Simulation summary

When Sn₂SiC (P3m1, #156) is calculated with PBEsol, the unit cell volume is 84.51 Å³ and the number of formula units Z is 1.
When (H₃O)Cl₃·H₂O (Cm, #8) is calculated with r2SCAN, the cell volume V (20 atoms) is 289.8 Å³.
We ran SevenNet-0 (machine-learned potential) on antiperovskite Mn₃PtN (Pm3̄m, #221) (remark: not the ground state) and found that its unit-cell volume is 61.47 Å³ and its number of formula units Z is 1.
We ran r2SCAN+rVV10 on CsZrBrCl6 (P-1) and found that its cell volume V is 268.0 Å³, its number of atoms in the cell is 9 and its volume per atom is 29.78 Å³.
When CaMgO₄ (P2₁/c, #14) is calculated with MACE-MPA-0+D3(BJ) (machine-learned potential), the unit cell volume (12 atoms) is 135.5 Å³.
We ran r2SCAN on Li₂Mn₂GaTe₅ (C2/m, #12) and found that its conventional cell volume is 1218 Å³ and its number of formula units Z is 4.
When zincblende zinc telluride is calculated with PBE+U, the volume of the unit cell (8 atoms) is 233.8 Å³.
We ran SevenNet-l3i5 (machine-learned potential) on Zn₆Te₅Se (I222, #23) and found that its cell volume is 618.7 Å³ and its number of formula units Z is 2.
We ran r2SCAN+rVV10 on Pt₃Sb₄Te₂ (P31m, #157) and found that its volume of the conventional unit cell (Z = 1) is 216.5 Å³.
When Ca₂MgAu₂ (Immm, #71) is calculated with r2SCAN, the unit-cell volume (10 atoms) is 243.9 Å³.
When RbClO3 (R3m) is calculated with r2SCAN, the volume of the conventional unit cell (hexagonal axes) is 259.8 Å³, the number of formula units Z is 3 and the volume per atom is 17.32 Å³.
We ran PBE on L10 iron platinum (P4/mmm, #123) and found that its unit cell volume is 27.99 Å³ and its number of formula units Z is 1.